{"compound": "Au2Pt", "space_group": "C2/m, monoclinic", "method": "r2SCAN+SOC", "unit cell volume (12 atoms) [Å³]": 199.3}